First-principles data

## CaMgRh2N2 [P4/mmm]
PBEsol+DMFT results
linear specific heat coefficient γ: 7.896 mJ/(mol K²)

## PdPtZn2O4 [R-3m], 1 + 1 superlattice
PBEsol+DMFT results
linear specific heat coefficient γ: 9.760 mJ/(mol K²)